According to r²SCAN, Zr3InN (Cmcm, #63) has an imaginary part of the dielectric constant due to interband transitions at 3 eV of 14 and an imaginary part of the dielectric constant due to interband transitions at 5 eV of 7.6.